We ran r²SCAN+D3 on BaGa2Ge2O8 in P21/c and found that its conventional cell volume is 809.6 Å³ and its number of atoms in the cell is 52.